Hf2TiRh4As4 [No. 6]
functional: r²SCAN
computed band-gap energy: 0.00 eV